ReUB2 in #62 / r2SCAN / largest atomic moment 1.36 μB / magnetisation 0.00 T / size of the spin polarisation at Fermi level 0.0 % / lead of parallel spins over the best other order -20 meV per magnetic atom
RaPbO3 in Pm-3m / r2SCAN with spin-orbit coupling / inversion energy by r2SCAN (negative if inverted) -1.29 eV